First-principles data

Ta6Mo5Cr [Immm]
functional: r²SCAN
states at the Fermi level per eV per atom of its element (Ta 5d): 0.36
states at the Fermi level per eV per atom of its element (Mo 4d): 0.51
states at the Fermi level per eV per atom of its element (Cr 3d): 0.65

mercury beryllium telluride Hg2BeTe3 [Cmc2_1, #36], Te self-interstitial, in the growth that favours it most
functional: r²SCAN+rVV10 with HSE06 band edges
formation energy with Fermi level at valence band top (charge +2): 1.71 eV
formation energy with Fermi level at valence band top (charge +1): 1.77 eV
formation energy with Fermi level at valence band top (charge 0): 1.93 eV
formation energy with Fermi level at valence band top (charge -1): 3.88 eV
formation energy with Fermi level at valence band top (charge -2): 4.79 eV

CoPSe (cobalt phosphoselenide) [Pbca, #61]
functional: strained cells' stresses (r²SCAN+rVV10)
longitudinal modulus, as AMSET was given it: 299 GPa

Ca2AgGeSi2 [Fmmm, #69]
functional: r²SCAN
absorption of a small sphere in water (400 to 700 nm): 10 μm²/μm³
absorption of a small sphere in water (700 to 1350 nm): 5.1 μm²/μm³

rubidium lithium protactinium telluride Rb2Li2PaTe4 [C2/m, #12]
functional: r²SCAN+rVV10
field gradient Vzz (Rb): -1.42 ×10²¹ V/m²
field gradient's asymmetry (Rb): 0.02
quadrupole coupling size (Rb): 4.60 MHz
highest NQR line (Rb): 2.30 MHz
field gradient Vzz (Li): -0.03 ×10²¹ V/m²
field gradient's asymmetry (Li): 0.39

magnesium vanadium oxide MgVO3 [Cmcm, #63], +2.4% biaxial strain in the (100) plane
functional: vdW-DF2
calculated band gap: 1.33 eV

P-4m2 InGaP2(112) [zincblende (110)] on F-43m BeTe(110)
functional: r²SCAN+rVV10
remark: not checked against measurements
valence offset (film less substrate): -0.19 eV
conduction offset (film less substrate): -0.84 eV

Cd2SnSiAs4 [I-4, #82], Sn vacancy, in the growth that favours it most
functional: r²SCAN+rVV10 with HSE06 band edges
remark: further charges may be stable
formation energy with Fermi level in mid gap: 2.02 eV